Calculated properties

C12H8F3N3O in P-1, No. 2 | r2SCAN+rVV10 | electron mass (at 25° from the normal to the ac plane): 1.5 m_e | electron mass (at 13° from [01−1]): 4.7 m_e | electron mass (at 2° from the normal to the bc plane): 27 m_e